DFT results

## Pd6AgZn5 (Immm)
r²SCAN results
volume of the conventional unit cell (24 atoms): 342.7 Å³

## ClPZr (#156)
DFT-LDA results
volume of the conventional unit cell: 65.96 Å³
number of atoms in the cell: 3

## CaSiY₃ (#221)
GGA-PBE results
volume of the conventional unit cell: 171.4 Å³
number of formula units Z: 1

## InPt (#221)
PET-OMat-S (machine-learned potential) results
volume of the conventional unit cell (Z = 1): 36.55 Å³

## CsPo₂Tl (#140)
r²SCAN+rVV10 results
volume of the conventional unit cell: 664.8 Å³
number of atoms in the cell: 16

## O₅PbSiTi (#15)
r²SCAN results
volume of the conventional unit cell (Z = 4): 397.8 Å³
volume per atom: 12.43 Å³

## NbO₄W (#14)
GGA-PBE results
volume of the conventional unit cell (Z = 2): 128.7 Å³

## AuCa₆IrSr₂ (#225)
r²SCAN results
volume of the conventional unit cell (40 atoms): 1526 Å³

## LiMgZnAl (F-43m)
GGA-PBEsol results
volume of the conventional unit cell: 269.3 Å³
number of formula units Z: 4

## As₂Ge₂O₅ (#164)
vdW-DF results
volume of the conventional unit cell (Z = 1): 128.3 Å³

## MgSbF5 (P21/c)
DFT-LDA results
volume of the conventional unit cell (Z = 4): 365.6 Å³
volume per atom: 13.06 Å³

## Ti4Pt4In2BiSb (I-4)
AM05 results
volume of the conventional unit cell (Z = 2): 473.7 Å³
volume per atom: 19.74 Å³

## I₆MnNa₂ (#225)
SevenNet-l3i5 (machine-learned potential) results
volume of the conventional unit cell (36 atoms): 1355 Å³
volume per atom: 37.63 Å³

## PtSb₂Zn (#164)
DFT-LDA results
volume of the conventional unit cell: 83.39 Å³
number of atoms in the cell: 4
volume per atom: 20.85 Å³

## C15 CaAl2 (Fd-3m)
GGA-PBEsol results
volume of the conventional unit cell (24 atoms): 500.9 Å³
volume per atom: 20.87 Å³

## La2RhN3 (Immm)
GGA-PBE results
volume of the conventional unit cell (12 atoms): 186.6 Å³
volume per atom: 15.55 Å³

## LaCe5IrSe2 (Amm2)
r²SCAN results
volume of the conventional unit cell: 449.4 Å³
number of formula units Z: 2

## CI₅Y₄ (#12)
r²SCAN+rVV10 results
volume of the conventional unit cell: 607.6 Å³
number of formula units Z: 2
volume per atom: 30.38 Å³

## Li₃Se₆Tb₂Y (#12)
r²SCAN results
volume of the conventional unit cell (Z = 2): 559.2 Å³

## Ge₄MoTaTi₆ (#12)
GGA-PBEsol results
volume of the conventional unit cell: 368.9 Å³
number of formula units Z: 2

## Ti3S3Se2Te (R3)
HSE06+D3(BJ) results
volume of the conventional unit cell (hexagonal axes, 27 atoms): 537.6 Å³

## YAl2 (P6/mmm)
TM results
volume of the conventional unit cell (Z = 1): 61.61 Å³

## VMnFeSi (F-43m)
r²SCAN results
volume of the conventional unit cell (16 atoms): 173.8 Å³

## F₆PdPt (#148)
r²SCAN results
volume of the conventional unit cell (hexagonal axes): 314.2 Å³
number of formula units Z: 3
volume per atom: 13.09 Å³

## Ge₃HfO₉Ti₂ (#123)
MACE-MPA-0 (machine-learned potential) results
volume of the conventional unit cell: 190.6 Å³
number of atoms in the cell: 15

## C₄MoSi₂W (#156)
r²SCAN results
volume of the conventional unit cell: 91.89 Å³
number of formula units Z: 1

## HgSTeZn (#156)
r²SCAN results
volume of the conventional unit cell: 108.4 Å³
number of atoms in the cell: 4

## B₂Ir₅NiSc₂ (#127)
GGA-PBE results
volume of the conventional unit cell (20 atoms): 266.0 Å³

## Al₃RhSn₂Y₃ (#189)
MS-B86bl results
volume of the conventional unit cell: 196.8 Å³
number of atoms in the cell: 9

## alpha-nitrogen (N)
r²SCAN+D3(BJ) results
remark: doubtful
volume of the conventional unit cell: 171.7 Å³
number of atoms in the cell: 8

## AlCa₂Ga (#160)
rVV10 results
volume of the conventional unit cell (hexagonal axes): 356.4 Å³
number of formula units Z: 3
volume per atom: 29.70 Å³

## Al₅Cu₆Ta (#65)
r²SCAN results
volume of the conventional unit cell: 320.9 Å³
number of formula units Z: 2